Compound; Space group; Case; Functional; Result
Sc3C2Cl; P-3m1; temperature: 600, doping: 21; a relaxation time of 10 fs in r2SCAN with spin-orbit coupling; "maximum n-type power factor at 600 K (τ = 10 fs) 33.5 μW/(cm K²); maximum p-type power factor at 600 K (τ = 10 fs) 82.1 μW/(cm K²)"
Tl4Sn3O8; P-3m1; carriers: holes; HSE06 with spin-orbit coupling where it matters, averaged at 300 K; average effective mass of holes with the HSE06 hybrid functional 2.73 m_0
In2PAs; R-3m; -; r2SCAN+D4; "C13 61.86 GPa; C33 117.2 GPa; C44 45.52 GPa; ν_VRH 0.306; polycrystalline P-wave velocity 4.465 km/s; transverse acoustic velocity vT in polycrystalline form 2.361 km/s"
Cs2Ag2ZrTe4; P42/mcm; -; HSE06 hybrid DFT; calculated minimum direct band gap 2.37 eV
InTi2Si2N5; R-3m; -; r2SCAN+rVV10; "energy width ΔE of the transparent range above the lowest plasmon resonance 0.00 eV; hyperbolic bandwidth 1.24 eV; chroma 18; lightness index L* 77; CIE a* 5; b* 17"
LaRuSi3; I4mm; -; anisotropic Eliashberg theory in r2SCAN; Tc (anisotropic Eliashberg, r2SCAN) 1.2 K
SrAgSF; P4/nmm; -; HSE06 hybrid DFT; heat of formation -2.17 eV atom⁻¹
Y3Ag2Al7; R-3m; -; r2SCAN meta-GGA; calculated bandgap 0.00 eV